Simulation summary

formula, symmetry, theory, result
ordered Ga0.5Al0.5Sb0.25P0.75, No. 156, PBE+D3(BJ), unit cell volume 178.7 Å³; number of atoms in the cell 8; volume per atom 22.33 Å³
ZrMoSi, No. 62, PBEsol, unit cell volume (Z = 4) 198.0 Å³
Cu2Bi2O2SSe, P4mm, vdW-DF2, unit cell volume 152.2 Å³; number of atoms in the cell 8
InAl2AsSb2, No. 156, PBE, unit cell volume (6 atoms) 178.4 Å³
Ca2CrO3Cl, No. 129, LDA, unit cell volume (Z = 2) 184.9 Å³; volume per atom 13.21 Å³
Sc4InBP6, No. 156, PET-OMat-S (machine-learned potential), unit cell volume 271.3 Å³; number of atoms in the cell 12; volume per atom 22.61 Å³
Y2ZrO4Te, No. 123, r2SCAN, unit cell volume 126.2 Å³; number of formula units Z 1
Hf6HgBi2, No. 189, r²SCAN+rVV10, unit cell volume (9 atoms) 201.0 Å³
lithium tetrabromogallate, No. 65, PBE+D3(BJ), unit cell volume 301.2 Å³; number of formula units Z 2
RuPd2Ni3Si3, No. 38, revPBE, unit cell volume 231.4 Å³; number of atoms in the cell 18
Lu3ScO6, R-3, r2SCAN, unit cell volume (hexagonal axes) 802.2 Å³; number of formula units Z 6
MgZrN2, I41/amd, PET-MAD-S 1.6 (machine-learned potential), unit cell volume 183.0 Å³; number of atoms in the cell 16
CeEu2B2N4, Immm, r2SCAN, unit cell volume 235.6 Å³; number of formula units Z 2; volume per atom 13.09 Å³
LaCoGeN, No. 129, PET-OMat-S (machine-learned potential), unit cell volume (Z = 2) 128.8 Å³
Cd3S2Te, No. 119, BEEF-vdW, unit cell volume (12 atoms) 358.6 Å³
MgCdGa4O8, No. 216, PBE+D3(BJ), unit cell volume 631.5 Å³; number of formula units Z 4; volume per atom 11.28 Å³
Ga2Al3P5, No. 160, PET-OMat-S (machine-learned potential), unit cell volume (hexagonal axes) 626.2 Å³; number of formula units Z 3
KTmO2, No. 166, r2SCAN, unit cell volume (hexagonal axes) 187.5 Å³; number of formula units Z 3
RbZnNiF6, No. 74, PBE+U, unit cell volume 556.6 Å³; number of formula units Z 4; volume per atom 15.46 Å³
MoPt, No. 129, HSEsol, unit cell volume 59.44 Å³; number of atoms in the cell 4
Cr2MoSi, No. 40, PBEsol, unit cell volume (16 atoms) 196.6 Å³; volume per atom 12.29 Å³
Pt3Ga2, No. 164, OFR2, unit cell volume (5 atoms) 82.80 Å³; volume per atom 16.56 Å³
CuSnSb, No. 216, sX-LDA, unit cell volume (Z = 4) 273.6 Å³
Ti2FeZn3, No. 194, r2SCAN, unit cell volume 173.4 Å³; number of atoms in the cell 12; volume per atom 14.45 Å³